Calculated properties

Calculations on K6AgF12 [R-3] with r²SCAN shifted to the HSE06 gap yield a refractive index at long wavelengths of 1.49, an electronic permittivity of 2.21, a refractive index at 589 nm of 1.54, a birefringence at long wavelengths of 0.007, a birefringence at 589 nm of 0.020 and an onset of direct absorption at 1 per μm of 2.39 eV.